First-principles data

Compound; Symmetry; Case; Method; ρλ product along [001] [10⁻¹⁶ Ω m²]
intermetallic BaAlGaSn2; I-4m2, No. 119; on the lattice of BaMgGaSn2; GGA-PBEsol; 19.05
LaIrP; I41md; -; r²SCAN; 25.00
hafnium vanadium germanide HfVGe; P4/nmm, No. 129; -; GGA-PBEsol; 32.43